## Rh3IrCu (space group P-1)
r²SCAN results
L*: 91
CIE a*: 0.00
b*: 3
chroma (C*_ab): 3

## In₂Sn₅Bi₂ (space group C2/m, monoclinic)
r²SCAN+rVV10 results
L*: 92
CIE a*: 0.00
b*: -1
chroma (C*_ab): 1

## Sr₂Zn₅Si₃ (space group P4mm, tetragonal)
r²SCAN results
L*: 75
CIE a*: 2
b*: -5
chroma (C*_ab): 5

## Er2Pt (space group Pnma)
r²SCAN results
L*: 77
CIE a*: -4
b*: 6
chroma (C*_ab): 7

## La4CoIr (space group Cmmm)
r²SCAN results
L*: 79
CIE a*: 2
b*: 9
chroma (C*_ab): 10

## BaHg₂ (space group P6/mmm, hexagonal)
r²SCAN results
L*: 76
CIE a*: 5
b*: 14
chroma (C*_ab): 15

## La2CuGe6 (space group Amm2)
r²SCAN results
L*: 81
CIE a*: -1
b*: 6
chroma (C*_ab): 6

## Mg₉ZnIn₂ (space group P4/mmm, tetragonal)
r²SCAN results
L*: 93
CIE a*: 3
b*: 0.00
chroma (C*_ab): 3

## Pd₇SnP₂Te₂ (space group I4/mmm, tetragonal)
r²SCAN results
L*: 86
CIE a*: 0.00
b*: 4
chroma (C*_ab): 4

## YSc₃Zr₂N₆ (space group C2/m, monoclinic)
r²SCAN results
L*: 34
CIE a*: 40
b*: -26
chroma (C*_ab): 48

## Mg₃Rh₃Ga₂B (space group P6̄2m, hexagonal)
r²SCAN results
L*: 77
CIE a*: -1
b*: 1
chroma (C*_ab): 1

## La₃Pt₃Ga₈ (space group C2/m, monoclinic)
r²SCAN results
L*: 81
CIE a*: 1
b*: 2
chroma (C*_ab): 2